r2SCAN+rVV10 run on PrO(NO3) [No. 39] finished: volume of the unit cell = 313.9 Å³, number of formula units Z = 4, volume per atom = 13.08 Å³
r2SCAN meta-GGA run on LiBe4PSe3 [No. 156] finished: volume of the unit cell (9 atoms) = 154.9 Å³
GGA-PBEsol run on PbLaZnNbO6 [No. 146] finished: volume of the unit cell (hexagonal axes) = 386.8 Å³, number of atoms in the cell = 30
r2SCAN meta-GGA run on Na2(N3)F [R-3m] finished: volume of the unit cell (hexagonal axes, 18 atoms) = 237.4 Å³
r2SCAN meta-GGA run on In5GaP4Bi2 [P3m1] finished: volume of the unit cell (12 atoms) = 343.7 Å³
HISS run on W2MoAl7Co [No. 8] finished: volume of the unit cell (22 atoms) = 313.6 Å³, volume per atom = 14.26 Å³
r2SCAN+D4 run on KIF6 [No. 148] finished: volume of the unit cell (hexagonal axes, 24 atoms) = 367.0 Å³
r2SCAN meta-GGA run on Rb2AgNiF6 [Fm-3m] finished: volume of the unit cell = 595.0 Å³, number of formula units Z = 4, volume per atom = 14.88 Å³
r2SCAN meta-GGA run on LaYCuGa [No. 216] finished: volume of the unit cell = 385.0 Å³, number of formula units Z = 4
GGA-PBEsol run on Co3NiCu3Ag [No. 187] finished: volume of the unit cell (Z = 1) = 93.16 Å³
MACE-MPA-0 (machine-learned potential) run on SrPt2ZnAl [No. 119] finished: volume of the unit cell (10 atoms) = 203.0 Å³
r2SCAN meta-GGA run on LaSc(BO3)2 [No. 11] finished: volume of the unit cell = 218.4 Å³, number of formula units Z = 2